Simulation summary

r²SCAN with spin–orbit coupling predicts that Cu2CdSiTeSe3 (Cm) (remark: The undoped crystal's own electrons and holes change the coefficient by 10 μV/K or more up to 10¹⁸ per cm³ at 600 K and up to 10¹⁹ at 900 K, and the second set's often at heavier doping and lower temperature too. Those values, of which some even have their sign reversed, hang on the gap, and on giving electrons and holes the same relaxation time. r2SCAN usually makes a gap too narrow. HSE06 gives these bands a gap of 1.28 eV) has a undoped Seebeck coefficient (600 K) of -384 μV/K and a undoped Seebeck coefficient (900 K) of -262 μV/K.
DFT (r2SCAN) gives ZrTi2Ge (Cmcm) a nearest neighbours (Ti–Ti) of 2.72 Å, a nearest neighbours (Ti–Ge) of 2.75 Å and a nearest neighbours (Zr–Ge) of 2.82 Å.
DFT (r2SCAN) predicts that Cd2YBiO6 (R3) (remark: without LO-TO splitting) has a top optical phonon of 634 cm⁻¹.
DFT (r2SCAN) gives Tl(BF4)F (P-1) a nearest neighbours (B–F) of 1.36 Å and a nearest neighbours (Tl–F) of 1.99 Å.